First-principles data

Compound, Space group, Case, Method, Remark, Result
ZnInAlSe₄, "I4̄, #82", CB electrons, HSE06 + spin-orbit coupling, -, Seebeck coefficient at 900 K (doping 1e+18 per cm³) -435 μV/K; Seebeck coefficient at 900 K (doping 1e+19 per cm³) -244 μV/K; Seebeck coefficient at 900 K (doping 1e+20 per cm³) -104 μV/K
Ca₂Ag₃InGa₄, "P4̄m2, #115", -, r2SCAN, -, resistivity times mean free path along worst axis 18.0 ×10⁻¹⁶ Ω m²
"a-ZrHfBaON (20 at.% Zr, 14 at.% Hf, 3 at.% Ba, 47.3 at.% O and 15.8 at.% N)", -, -, r²SCAN+rVV10, a learned potential made the glass, harmonic heat capacity (100 K) 0.141 J/(g K); harmonic heat capacity (150 K) 0.211 J/(g K); harmonic heat capacity (200 K) 0.265 J/(g K); harmonic heat capacity (250 K) 0.305 J/(g K); harmonic heat capacity (300 K) 0.335 J/(g K); harmonic heat capacity (400 K) 0.371 J/(g K)
CmI2Cl, C2/m, -, r²SCAN+rVV10, -, "band centre from the valence band top (filled shells, Cl 3p) -2.86 eV"
CsV₂WO₈, "P3̄m1, #164", -, r²SCAN+U, -, nearest neighbours (V–O) 1.62 Å; nearest neighbours (W–O) 1.93 Å; nearest neighbours (Cs–O) 3.31 Å
MnTiO₃, "Cmcm, #63", at 300 kelvin, r²SCAN+U, -, lattice thermal conductivity within one 100 nm grain (a) 3.7 W/(m K); lattice thermal conductivity within one 100 nm grain (b) 3.1 W/(m K); lattice thermal conductivity within one 100 nm grain (c) 6.0 W/(m K)
HfTaCAs, P-6m2, -, r2SCAN, -, quadrupole coupling size (Ta) 279 MHz; highest NQR line (Ta) 59.9 MHz; field gradient Vzz (C) -0.01 ×10²¹ V/m²
C₂H₈Li₂N₈O₈, "C2/c, #15", -, r²SCAN+rVV10, -, nearest neighbours (O–H) 0.97 Å; nearest neighbours (O–N) 1.25 Å; nearest neighbours (N–N) 1.28 Å; nearest neighbours (C–N) 1.34 Å; nearest neighbours (Li–O) 2.02 Å